{"formula": "InPt2Y2", "sg": "Immm", "xc": "WC", "density of states within about 0.2 eV of the Fermi energy [states/eV per atom]": 0.597}
{"formula": "barite-type rubidium perchlorate", "case": "free holes", "xc": "HSE06 with spin–orbit coupling", "remark": "The holes are so heavy that they may hop rather than move in bands, which the calculation assumes", "600 K Seebeck coefficient when doped to 1e+18 carriers per cubic centimeter [uV/K]": 905, "600 K Seebeck coefficient when doped to 1e+19 carriers per cubic centimeter [uV/K]": 706, "600 K Seebeck coefficient when doped to 1e+20 carriers per cubic centimeter [uV/K]": 508, "600 K Seebeck coefficient when doped to 1e+21 carriers per cubic centimeter [uV/K]": 310}
{"formula": "KTlH2Br4", "sg": "I422", "case": "on the lattice of KTlH2Cl4", "xc": "DFT-HSE06", "calculated band gap [eV]": 4.20}
{"formula": "nickel monogermanide (NiGe)", "sg": "P213", "case": "at the lattice parameters of NiSi", "xc": "DFT-HSE06", "lowest q = 0 optical phonon frequency ν_opt (minus sign if imaginary) [1/cm]": 104.0}
{"formula": "Cu3MnTi4", "sg": "P4/mmm", "xc": "MS0", "net magnetization [μB/atom]": 0.34}
{"formula": "PtLaSbO6", "sg": "P312", "xc": "DFT-r2SCAN", "298 K rms displacement ⟨u_c²⟩^(1/2) of oxygen atoms [Å]": 0.091, "√⟨u_⊥c²⟩ of O at 298 K [Å]": 0.083}
{"formula": "MgZnO2", "sg": "P-4m2", "xc": "PET-OMAD-S (machine-learned potential)", "single-crystal elastic constant C44 [GPa]": 65.50, "Voigt-Reuss-Hill Poisson ratio ν_VRH": 0.353, "longitudinal sound speed in the polycrystalline material [km s⁻¹]": 6.596, "shear sound speed (polycrystalline) [km s⁻¹]": 3.147, "Debye temperature (elastic) [K]": 462.0}
{"formula": "YNi2GaSi", "sg": "P4/nmm", "xc": "DFT-r2SCAN", "Fermi-surface rms of the electron group velocity [×10⁶ m/s]": 0.49, "logarithmic average phonon frequency ω_log [meV]": 16, "Allen–Dynes root-mean-square phonon frequency ω2 [meV]": 21, "electron-phonon coupling constant λ times mean square phonon energy [meV²]": 190, "median phonon energy weighted by α²F(ω)/ω [meV]": 16, "ħω_max [meV]": 46}
{"formula": "Ti2MgO4 (130)", "sg": "Cmcm", "xc": "DFT-r2SCAN", "γ_surf [J m⁻²]": 1.26}
{"formula": "TaRh2Al", "sg": "P4/mmm", "xc": "HISS", "calculated band gap [eV]": 0.00}
{"formula": "Li6As2O6SeS", "sg": "R3", "xc": "HISS+SOC", "average volume per atom [Å³ per atom]": 14.5}
{"formula": "AlIr2YCa", "sg": "Imm2", "xc": "DFT-r2SCAN", "bulk modulus K [GPa]": 115}
{"formula": "MgSi16O32", "sg": "P2/m", "case": "(110) surface, ending in Si (out of Si2O3) over SiO3 (out of Si2O3) and O, from the bulk band edges", "xc": "DFT-HSE06", "E_vac − E_CBM [eV]": 1.93}
{"formula": "Y3Ir", "sg": "Pnma", "xc": "DFT-r2SCAN", "average Bader charge of Y [e]": 1.08, "average Bader charge of Ir [e]": -3.25}
{"formula": "Y2(CO3)2(C2O4)·2H2O (010)", "sg": "Cmcm", "case": "terminated by a half-occupied layer of O, with C beneath", "xc": "r2SCAN+rVV10", "γ_surf [J m⁻²]": 0.44}
{"formula": "Al8HfTi3", "sg": "P3m1", "xc": "AM05", "remark": "doubtful: it includes the strain energy of another functional's geometry", "E_f [eV atom⁻¹]": -0.36}
{"formula": "Ag3CuNi", "sg": "Cm", "case": "at a pressure of 4 GPa", "xc": "DFT-PBEsol", "average volume per atom [Å³ per atom]": 14.0}
{"formula": "perovskite sodium trifluoromanganate", "xc": "r2SCAN0", "calculated direct gap Eg^dir [eV]": 6.37}
{"formula": "Al2S2ClBr", "sg": "Cm", "case": "biaxial ε∥ = +1.2%, (010) plane", "xc": "HSE06+D3", "lowest q = 0 optical phonon frequency ν_opt (minus sign if imaginary) [1/cm]": 50.44}
{"formula": "Ni3PtZr2Si4", "sg": "P-4m2", "xc": "vdW-DF2", "density of states within about 0.4 eV of the Fermi energy [states/eV per atom]": 0.472}
{"formula": "MgSn3O4", "sg": "Amm2", "xc": "r2SCAN+rVV10", "calculated minimum direct band gap [eV]": 2.500}
{"formula": "I4/mmm La2O2Te(103) on Cmc21 BaZnF4(010)", "xc": "r2SCAN+rVV10", "W_sep [J m⁻²]": 0.58, "shortest interatomic distance across the interface [Å]": 2.59, "interface dipole [eV]": 0.52}
{"formula": "Tl2LaRbBr6", "sg": "R3", "xc": "DFT-r2SCAN", "density [g/cm^3]": 4.393, "average nearest-neighbor distance ⟨dNN⟩ [Å]": 3.069, "length of lattice vector a [Å]": 8.318, "lattice constant c [Å]": 21.05, "average nearest-neighbor distance at the 6-coordinate Tl site [Å]": 3.351}
{"formula": "CrBa5N5 (001)", "sg": "C2/m", "case": "Ba-terminated, with N beneath", "xc": "r2SCAN+rVV10", "displacement of surface barium atoms away from the middle of the slab [Å]": -0.08}